Simulation summary

Crystal, Symmetry, System, Theory, min. optical phonon freq. at Γ (imag. as negative) [cm-1]
Ru, -, "uniaxial strain ∥ [0001]: +3%, transverse dimensions constant", DFT (LDA), 187.6
tetragonal Ti₃Au, #123, +1% biaxial strain parallel to (001), PET-OMAD-S (machine-learned potential), 95.70
K2CaCdSb2, P-4m2, +1.2% uniaxial strain along [100], PET-MAD-S 1.6 (machine-learned potential), 69.06
MgY2F8, C2/m, -, DFT-r2SCAN, 113.3